{"formula": "AlInN2", "sg": "No. 29", "xc": "PET-MAD-S 1.6 (machine-learned potential)", "volume of the conventional unit cell [Å³]": 202.7, "number of formula units Z": 4}
{"formula": "zirconium tritelluride", "sg": "No. 11", "xc": "r2SCAN", "volume of the conventional unit cell (Z = 2) [Å³]": 246.0, "volume per atom [Å³]": 30.75}
{"formula": "Pd5Fe4", "sg": "No. 139", "xc": "r2SCAN", "volume of the conventional unit cell [Å³]": 251.1, "number of formula units Z": 2, "volume per atom [Å³]": 13.95}
{"formula": "Ag2CuO3", "sg": "C2/c", "xc": "MACE-MPA-0 (machine-learned potential)", "volume of the conventional unit cell (24 atoms) [Å³]": 325.1}
{"formula": "WVSSe3", "sg": "No. 156", "xc": "rev-vdW-DF2", "volume of the conventional unit cell (Z = 1) [Å³]": 115.9}
{"formula": "Mo16V16O87Te", "sg": "No. 8", "xc": "r²SCAN+rVV10", "volume of the conventional unit cell [Å³]": 3343, "number of formula units Z": 2}
{"formula": "Cu4ScY3", "sg": "No. 229", "xc": "r2SCAN", "volume of the conventional unit cell [Å³]": 317.4, "number of atoms in the cell": 16}
{"formula": "Be3EuO4", "sg": "No. 190", "xc": "r2SCAN", "volume of the conventional unit cell [Å³]": 161.4, "number of formula units Z": 2, "volume per atom [Å³]": 10.09}